We ran WC on RhNiCu (P3m1) and found that its total magnetic moment is 1.08 μB per formula unit.
We ran DFT-PBEsol on Y2AlSi3 (Imm2) and found that its magnetic moment per formula unit is 0.00 μB.
When CaAg24Mg7F48 (P-1) is calculated with DFT-r2SCAN (remark: the magnetic order is undecided), the net magnetic moment is 8.0 μB per formula unit.
When Ba2SnRuO6 (P4/mmm) is calculated with WC (remark: another spin order may be lower), the total magnetic moment is 1.87 μB/formula unit.
When NaYSe2 (C2/m) is calculated with DFT-r2SCAN, the total spin moment is 0.00 μB per formula unit.
We ran DFT-r2SCAN on GdSiBO5 (P21/c) (remark: the magnetic order is undecided) and found that its net moment per formula unit is 0.00 μB.
We ran MS0 on NdPdPb2 (Cmcm) (remark: another spin order may be lower) and found that its net moment is 3.42 μB/formula unit.
We ran r2SCAN+rVV10 on TlPt2S3 (P-3m1) and found that its magnetic moment per formula unit is 0.00 μB.
We ran DFT-r2SCAN on GdNi2O4 (Fd-3m) and found that its net moment is 10.00 μB/formula unit.
When SrH2 (strontium hydride) (Fm-3m) is calculated with DFT-r2SCAN, the magnetic moment per formula unit is 0.00 μB.
When CaPt2AuB (P4/nmm) is calculated with DFT-r2SCAN, the magnetic moment is 0.00 μB/formula unit.
We ran r2SCAN+U on spinel nickel germanate and found that its net magnetic moment is 0.00 μB/formula unit.